DFT results

BaMg$_{2}$Sb$_{2}$ (space group P$\bar{3}$m1), Te atom occupying a Sb lattice site
functional: HSE06
trap level E$_{t}$ − E$_{v}$ (1+/0): 1.34 eV
trap depth E$_{c}$ − E$_{t}$ (1+/0): 0.02 eV

Ga$_{6}$O$_{14}$Sr$_{5}$ (space group P2$_{1}$/c), Ga-on-Sr antisite defect, site 4e at 0.16 0.09 0.47
functional: DD-RSH-CAM
trap level E$_{t}$ − E$_{v}$ (1+/0): 4.27 eV
trap depth E$_{c}$ − E$_{t}$ (1+/0): 2.36 eV
trap level E$_{t}$ − E$_{v}$ (0/1−): 4.64 eV
trap depth E$_{c}$ − E$_{t}$ (0/1−): 1.99 eV